DFT results

hybrid DFT (HSE06) predicts that rhombohedral Na₄CeY₃Se₈ (R3̄m) has a calculated band gap of 2.7 eV. DFT-PBEsol gives tetragonal TiPdAu (I4mm) a calculated band gap of 0.0 eV. hybrid DFT (HSE06) predicts that monoclinic Na₂LaAcS₄ (P2/m) has a calculated band gap of 3.4 eV. G₀W₀@r2SCAN+U predicts that calcite-type vanadium borate (R3̄c) (structure from r2SCAN with a Hubbard U correction) has a calculated band gap of 2.4 eV. hybrid DFT (HSE06) predicts that trigonal CaHfN₂O₈ (P3̄) has a calculated band gap of 5.4 eV. hybrid DFT (HSE06) predicts that orthorhombic CsMgPuSe₃ (Cmcm) has a calculated band gap of 2.8 eV. sX-LDA gives Ga6NP4As (P3m1) (at 2.5 GPa) a calculated band gap of 0.0 eV. hybrid DFT (HSE06) gives orthorhombic NiSbF (Pmmn) a calculated band gap of 0.0 eV. DFT (r2SCAN) gives cubic ZrV₄W (F4̄3m) (external pressure of 6 GPa) a calculated band gap of 0.0 eV. DD-RSH-CAM with spin-orbit coupling predicts that tetragonal Zn₂SnSe₄ (I4̄2m) has a calculated band gap of 2.2 eV. HISS+SOC gives rhombohedral Pb₂Zn₂SSe₃ (R3m) a calculated band gap of 0.9 eV. hybrid DFT (HSE06) predicts that cubic AuIr₅S₈ (F4̄3m) has a calculated band gap of 0.0 eV.